First-principles data

## antimony pentafluoride in C2/c, conduction electrons
HSE06+SOC results
300 K Seebeck coefficient when doped to 1e+18 carriers per cubic centimeter: -468 μV/K
300 K Seebeck coefficient when doped to 1e+19 carriers per cubic centimeter: -274 μV/K
300 K Seebeck coefficient when doped to 1e+20 carriers per cubic centimeter: -106 μV/K
300 K Seebeck coefficient when doped to 1e+21 carriers per cubic centimeter: -28 μV/K

## RuZn3/AlN(0001) interface
r2SCAN with HSE06 band edges results
remark: this method failed its lab check
electron barrier height: 2.51 eV
hole barrier height: 3.10 eV

## Cu2GaAlTe2Se2 in C2
MACE-MPA-0 (machine-learned potential) results
mean atomic volume: 25.3 Å^3/atom

## Mg3CoNi2 in Fd-3m
r²SCAN results
mean atomic volume: 14.9 Å^3/atom

## potassium yttrium polyphosphate in C2/c
r²SCAN results
largest phonon frequency in the Brillouin zone: 1356 cm-1
DOS-weighted average phonon frequency ω_av: 511 cm-1
θ_D (from mean phonon frequency): 980 K
largest gap in the phonon spectrum: 99 cm-1
zero-point energy (ZPE): 95.0 meV per atom
constant-volume specific heat capacity at 298 K: 0.648 J/(g K)

## CoHf2N2 in I4/mmm
r²SCAN results
J_s: 0.16 T
spin polarization ratio at the Fermi level: 80 %

## ordered Mg0.5Zn0.5Se in Pna2_1, Li_Mg
r2SCAN+rVV10 with HSE06 band edges results
remark: further charges may be stable
(0/-1) defect level above the top of the valence band: 0.61 eV
(0/-1) defect level below the bottom of the conduction band: 2.51 eV

## La2Co2SnSi in P4mm
r²SCAN results
magnetic moment: 0.48 μB/atom

## AgGaSe2(101) covered by InP(110)
r2SCAN+rVV10 with HSE06 band edges results
VBO (InP relative to AgGaSe2): 0.02 eV
CBO (InP relative to AgGaSe2): 0.01 eV

## SrNi2In in R3m
r²SCAN results
optical reflectivity R at 450 nm: 49 %
optical reflectivity R at 550 nm: 55 %
optical reflectivity R at 633 nm: 61 %
optical reflectivity R at 650 nm: 61 %

## Zr(10-11) grown on InGaSb2(100) [zincblende (110)]
r2SCAN+rVV10 results
remark: this method failed a lab check: work of separation
work of separation: 2.23 J m⁻²

## Nb8AgPd3 in C2/m
r2SCAN+SOC results
mean atomic volume: 17.0 Å^3/atom